First-principles data

When CaLa2ScBi4 in P2/m is calculated with r2SCAN+rVV10, the 400–700 nm absorption cross section per volume of a sphere in water in the small-particle limit is 13 μm²/μm³ and the 700–1350 nm absorption cross section per volume of a sphere in water in the small-particle limit is 8.2 μm²/μm³.
When ScMgZr6 in Amm2 is calculated with DFT-r2SCAN, the 400–700 nm absorption cross section per volume of a sphere in water in the small-particle limit is 13 μm²/μm³ and the 700–1350 nm absorption cross section per volume of a sphere in water in the small-particle limit is 4.7 μm²/μm³.
We ran DFT-r2SCAN on PdCu5Ge2 in Pbam and found that its 400–700 nm absorption cross section per volume of a sphere in water in the small-particle limit is 27 μm²/μm³ and its 700–1350 nm absorption cross section per volume of a sphere in water in the small-particle limit is 2.3 μm²/μm³.
We ran DFT-r2SCAN on HoNi2P2 in I4/mmm and found that its 400–700 nm absorption cross section per volume of a sphere in water in the small-particle limit is 16 μm²/μm³ and its 700–1350 nm absorption cross section per volume of a sphere in water in the small-particle limit is 6.0 μm²/μm³.
When SrPtAuBi2 in P21/m is calculated with r2SCAN+rVV10, the 400–700 nm absorption cross section per volume of a sphere in water in the small-particle limit is 17 μm²/μm³ and the 700–1350 nm absorption cross section per volume of a sphere in water in the small-particle limit is 6.5 μm²/μm³.
When SrMg11Cu in C2/m is calculated with DFT-r2SCAN, the 400–700 nm absorption cross section per volume of a sphere in water in the small-particle limit is 10 μm²/μm³ and the 700–1350 nm absorption cross section per volume of a sphere in water in the small-particle limit is 2.4 μm²/μm³.
When Sc2BiO in P4/nmm is calculated with DFT-r2SCAN, the 400–700 nm absorption cross section per volume of a sphere in water in the small-particle limit is 13 μm²/μm³ and the 700–1350 nm absorption cross section per volume of a sphere in water in the small-particle limit is 8.4 μm²/μm³.
We ran r2SCAN+rVV10 on Y4SiPTe2 in P2/m and found that its 400–700 nm absorption cross section per volume of a sphere in water in the small-particle limit is 13 μm²/μm³ and its 700–1350 nm absorption cross section per volume of a sphere in water in the small-particle limit is 6.3 μm²/μm³.